DFT results

Crystal; Space group; System; Theory; Remark; Result
NaYIn2Cl6 (sodium yttrium indium chloride); R3, rhombohedral; -; SevenNet-0 (machine-learned potential); -; bulk modulus K 17 GPa
La4TaN5 (lanthanum tantalum nitride); I4, tetragonal; -; DFT (r2SCAN); -; "interband contribution to ε_2 at 0.5 eV 32; interband contribution to ε_2 at 0.75 eV 8.8; interband contribution to ε_2 at 1 eV 7.0; interband contribution to ε_2 at 1.25 eV 5.2; interband contribution to ε_2 at 1.5 eV 3.9; interband contribution to ε_2 at 2 eV 2.1"
NbSe2S; P21/m, monoclinic; -; r²SCAN+rVV10; -; calculated monolayer band gap 0.00 eV
Mg2Hf3Zn2 intermetallic; Cmmm, orthorhombic; -; DFT (r2SCAN); -; "450 nm reflectance 64 %; 550 nm reflectance 64 %; 633 nm reflectance 65 %; 650 nm reflectance 65 %"
YCuSb2 (yttrium copper antimonide); P4/nmm, tetragonal; -; DFT (r2SCAN); -; "perceptual lightness L* 75; CIELAB a* (+ red, − green) 2; colour coordinate b* 0.00; CIELAB chroma C* 2"
BaYMg4 intermetallic; F-43m, cubic; -; DFT (r2SCAN); -; "principal component of the electric field gradient at the barium site 0.00 ×10²¹ V/m²; principal component of the electric field gradient at the yttrium site 0.00 ×10²¹ V/m²; principal component of the electric field gradient at the magnesium site 0.36 ×10²¹ V/m²; quadrupole asymmetry parameter for magnesium 0.00; Mg quadrupolar coupling constant C_Q (absolute value) 1.75 MHz; highest-frequency Mg NQR line 0.524 MHz"
RbZnH2Se2O6Cl; P2/c, monoclinic; at 300 K; DFT (r2SCAN); -; "phononic part of the thermal conductivity 1.2 W/(m K); isotopically pure κ_ph 1.2 W/(m K); lattice thermal conductivity κ_L for 100 nm grains 1.0 W/(m K); lattice thermal diffusivity 0.65 mm²/s; C_V/V 1.85 MJ/(m³ K)"
tungsten trioxide; P212121, orthorhombic; -; DFT (r2SCAN); -; "effective hole mass parallel to b 1.9 mₑ; hole effective mass along the a axis 2.2 mₑ; hole mass parallel to the c-axis 36 mₑ"
Li2W(PO4)2; P21/c; -; r²SCAN+U; -; magnetization M 0.2 μ_B/atom
Sr4Pd5PtP6; Immm; -; DFT (r2SCAN); -; "elastic constant C44 51.1 GPa; elastic constant C55 57.3 GPa; elastic constant C66 39.8 GPa"
La20Al20O60 glass; -; Sn incorporated on the Al site (Sn(Al)), mean over sites; DFT (r2SCAN); "the same calculation in HSE06 failed its lab check; a learned potential made the glass"; "(0/+1) defect level above the top of the valence band 2.54 eV; (-1/0) defect level above the top of the valence band 1.79 eV; (-1/+1) defect level above the top of the valence band 2.17 eV"
Ca0.25Y0.75Mo6S8; R-3, rhombohedral; random-alloy phase; DFT (r2SCAN); -; "mixing energy 0.1 meV/atom; regular-solution interaction parameter 0.011 eV per shared site; theoretical density 5.49 g/cm3; relative volume of mixing ΔV_mix/V_Vegard 0.0 %"